First-principles data

rev-vdW-DF2 predicts that WMoTe$_{4}$ [No. 187] has a unit cell volume of 153.9 Å³ and a number of formula units Z of 1.